Calculated properties

InP₁₋ₓSbₓ (x = 0.622) (F-43m), random-alloy phase; HSE06; calculated band gap with spin-orbit coupling: 0.34 eV; calculated gap bowing: 1.13 eV
KTP-type potassium germanyl phosphate, point defect Cl_O, 4a site, fractional coordinates 0.23, 0.55, 0.69, growth limit where the defect forms most readily; r²SCAN with HSE06 band edges (remark: further charges may be stable); formation energy with Fermi level at valence band top (charge +1): -1.47 eV
Ti₃SiN (Cmcm), neutral point defect Vac_Si, at the Si-rich extreme; r2SCAN; unrelaxed formation energy: 3.55 eV
ScMnCo (P4mm); r2SCAN; mean energy of a set of vacancies: 1.44 eV
Cu2SbF8 (C2/m); r²SCAN+U; nearest neighbours (Sb–F): 1.89 Å; nearest neighbours (Cu–F): 1.97 Å
Ca₂NiWO₆ (P2₁/c); r²SCAN+DMFT at 600 K with no U on the anions; photon energy at which an insulator's absorption reaches 5 per μm by DMFT: 3.3 eV; solar absorptance of an insulator's 200 nm film by DMFT: 3 %; absorption coefficient at 633 nm by DMFT: 0.0 per μm; reflectance at 633 nm by DMFT: 15 %; gap of the paramagnet in DMFT's optics: 3.1 eV
AgNiF₆ (P2₁/c); HSE06; calculated band gap: 1.80 eV
TmH₃ (thulium trihydride) (P-3c1), n-type conduction; r²SCAN + SOC (remark: The undoped crystal's own electrons and holes change the coefficient by 10 μV/K or more up to 10¹⁹ per cm³ at 300 K, up to 10²⁰ at 600 K and up to 10²⁰ at 900 K, and the second set's often at heavier doping and lower temperature too. Those values, of which some even have their sign reversed, hang on the gap, and on giving electrons and holes the same relaxation time. r2SCAN can close a real gap. In the DFT code and without spin-orbit coupling, HSE06 gives these bands a gap of 0.12 eV); highest power factor over relaxation time (300 K): 1.9 ×10¹⁰ W/(m K² s); highest power factor over relaxation time (600 K): 6.0 ×10¹⁰ W/(m K² s); highest power factor over relaxation time (900 K): 11 ×10¹⁰ W/(m K² s)
La₃Ag₃Sb₄ (I-43d); r²SCAN+rVV10; field gradient Vzz (Sb): -17.5 ×10²¹ V/m²; field gradient's asymmetry (Sb): 0.00; quadrupole coupling size (Sb): 230 MHz; highest NQR line (Sb): 69.1 MHz
HgCd₂STe₂ (Cm); PBEsol; volume: 30.9 Å³/atom
YNi4Zn (F-43m); r2SCAN; shear modulus: 57.1 GPa; Young's modulus: 152 GPa; Poisson ratio: 0.33; density: 8.05 g/cm³; hydrostatic bulk modulus: 151 GPa; universal anisotropy index: 0.07
Na3ScI4Br2 (C2); r²SCAN+rVV10; mean Bader charge (Na): 0.87 e; mean Bader charge (Sc): 1.87 e; mean Bader charge (I): -0.73 e; mean Bader charge (Br): -0.78 e
potassium rhodizonate (KC₃O₃), n-type conduction; HSE06 + SOC; Seebeck coefficient at 600 K (doping 1e+18 per cm³): -761 μV/K; Seebeck coefficient at 600 K (doping 1e+19 per cm³): -563 μV/K; Seebeck coefficient at 600 K (doping 1e+20 per cm³): -365 μV/K; Seebeck coefficient at 600 K (doping 1e+21 per cm³): -168 μV/K
Nb₂Ru₃Sn₂ (R3m), free holes; HSE06 + SOC; Seebeck coefficient at 900 K (doping 1e+18 per cm³): -23 μV/K; Seebeck coefficient at 900 K (doping 1e+19 per cm³): 442 μV/K; Seebeck coefficient at 900 K (doping 1e+20 per cm³): 321 μV/K; Seebeck coefficient at 900 K (doping 1e+21 per cm³): 141 μV/K
Ba₈Pt₂Ag₃ (C2/m); r2SCAN; resistivity times mean free path along worst axis: 47.5 ×10⁻¹⁶ Ω m²; spin polarisation of current: 21 %
C (111) [Fd-3m] on GaSe (0001) [P-6m2]; r²SCAN+rVV10; shortest distance across: 2.39 Å
TlHg2InCl4 (P1); HSE06; calculated least direct gap: 2.02 eV; calculated band gap with spin-orbit coupling: 1.60 eV; calculated least direct gap with spin-orbit coupling: 2.00 eV
ZrSiO₄ (zirconium orthosilicate) (I4₁/amd), point defect Nb_Zr; HSE06; transition level above valence band (+1/0): 3.60 eV; transition level below conduction band (+1/0): 2.84 eV
BaZnSnS₄ (Fdd2), point defect Al_Zn, 16b (0.11 0.12 0.75), allowed μi giving the lowest defect E_form; r²SCAN+rVV10 with HSE06 band edges (remark: further charges may be stable); formation energy with Fermi level in mid gap: 0.19 eV
Cu(PF₆)F (Imma); r2SCAN; electron density of states mass: 12 m_e; effective density of conduction states at 300 K: 1.1e+21 per cm³; distance to the next conduction band of its spin: 4.38 eV; hole density of states mass: 33 m_e; effective density of valence states at 300 K: 4.7e+21 per cm³; distance to the next valence band of its spin: 0.58 eV
SrSn(AsO₄)₂ (C2/m); r2SCAN; energy of formation: -1.90 eV/atom
RbLuBeF₆ (P2₁/m), 300 K; r2SCAN; lattice thermal conductivity: 2.2 W/(m K); isotopically pure lattice thermal conductivity: 2.2 W/(m K); lattice thermal conductivity in 100 nm grains: 1.8 W/(m K); lattice thermal diffusivity: 0.89 mm²/s; isochoric heat capacity: 2.53 MJ/(m³ K); heat capacity weighted anharmonic linewidth percent of frequency: 3.4
Sr6Ni2RuO12 (C2/m); r²SCAN+U; field gradient Vzz (Ni): 0.42 ×10²¹ V/m²; field gradient's asymmetry (Ni): 0.27; quadrupole coupling size (Ni): 1.65 MHz; highest NQR line (Ni): 0.835 MHz; field gradient Vzz (Ru): -4.82 ×10²¹ V/m²; field gradient's asymmetry (Ru): 0.00
RbIO₃ (11-20) [R3m] on Bi₂S₃ (100) [Pnma]; r²SCAN+rVV10; work of separation: 0.28 J/m²; shortest distance across: 2.55 Å; interface dipole: -0.28 eV